First-principles data

Compound; Space group; System; Method; ΔE vs. Fm-3m order [meV atom⁻¹]
Sr2AlNbO6; P4/mmm; P4/mmm order with 67% unlike pairs; HSE06; 45.40